Calculated properties

Crystal, Space group, Method, Unit cell volume [Å³], Number of formula units Z, Volume per atom [Å³]
C2H5OCl, P21, r²SCAN+D4, 200.9, 2, 11.16